* Li2CdGeSe2Te2 (Fmm2): DFT (r2SCAN) average volume per atom 27.7 A^3/atom
* Ti5Bi4 (I4/m): DFT (r2SCAN) total spin magnetization with SOC 5.69 μB per formula unit
* Na2MnTe2 (Ibam): r2SCAN+rVV10 square root of the per-axis mean-square displacement (MSD) of Na at 0 K 0.079 Å, square root of the per-axis mean-square displacement (MSD) of Mn at 0 K 0.051 Å, square root of the per-axis mean-square displacement (MSD) of Te at 0 K 0.046 Å
* manganese germanium nitride (Pna21): DFT (r2SCAN) effective hole mass along the crystallographic c axis 0.71 m_e, hole mass along the b-axis 3.6 m_e, hole effective mass along [100] 8.2 m_e